DFT results

Formula, Space group, System, experimental value, Functional, Electronic specific heat coefficient Cel/T [mJ/(mol K²)]
trigonal nickel diselenide (NiSe2), P-3m1, "two-dimensional crystal, 1 layer", -, PBEsol+DMFT, 3.177
monoclinic copper(II) sulfide (CuS), C2/m, -, -, PBEsol+DMFT, 1.736
tetragonal Pd9NiSb2, P4/mmm, -, -, PBEsol+DMFT, 36.78
nickel (Ni), -, -, "Sommerfeld coefficient = 7.3 mJ/(mol K²) (approximate, below 5 K)", PBEsol+DMFT, 22.54